Calculated properties

| Compound | Space group | Theory | Result |
|---|---|---|---|
| N4Si2Ti | I-42d | PET-MAD-S 1.6 (machine-learned potential) | volume of the unit cell 294.2 Å³; number of formula units Z 4 |
| O3PdSe | P2_1/m | HSE06+D3 | volume of the unit cell 148.4 Å³; number of atoms in the cell 10; volume per atom 14.84 Å³ |
| SnGeSi | Cm | PET-OMat-S (machine-learned potential) | volume of the unit cell (12 atoms) 316.3 Å³ |
| Ba2Mg3Zn2 | C2/m | r2SCAN meta-GGA | volume of the unit cell (Z = 2) 416.4 Å³ |
| Cu5V2O10 | P21/c | r2SCAN+U | volume of the unit cell 788.8 Å³; number of atoms in the cell 68 |
| AlN5Ti3 | P6_3/mmc | r2SCAN meta-GGA | volume of the unit cell (18 atoms) 243.2 Å³ |
| Al6Cu5Rh | Cmmm | r2SCAN meta-GGA | volume of the unit cell 310.8 Å³; number of atoms in the cell 24 |
| PdPtSi | F-43m | MACE-MPA-0 (machine-learned potential) | volume of the unit cell 210.2 Å³; number of formula units Z 4; volume per atom 17.52 Å³ |
| Ni3PtSi4 | R3 | DFT-LDA | volume of the unit cell (hexagonal axes) 283.9 Å³; number of atoms in the cell 24 |
| CGeSi2 | R3m | r2SCAN meta-GGA | volume of the unit cell (hexagonal axes) 365.3 Å³; number of atoms in the cell 24 |
| Ba2Pt2Yb | Immm | r2SCAN meta-GGA | volume of the unit cell 304.4 Å³; number of formula units Z 2 |
| Zr6C2N | P-31m | DFT-LDA | volume of the unit cell 145.3 Å³; number of formula units Z 1; volume per atom 16.14 Å³ |
| Sn2CGe | Pmc21 | r2SCAN meta-GGA | volume of the unit cell (Z = 2) 173.9 Å³; volume per atom 21.73 Å³ |
| cubic perovskite O3SnSr | - | r2SCAN+rVV10 | volume of the unit cell 66.35 Å³; number of formula units Z 1 |
| Ba8CaCdSc2Ru2Mo2O24 | Pmm2 | r2SCAN+U+rVV10 | volume of the unit cell (Z = 1) 556.4 Å³ |
| GeHg2Se4 | I-42m | r2SCAN+rVV10 | volume of the unit cell 389.9 Å³; number of atoms in the cell 14; volume per atom 27.85 Å³ |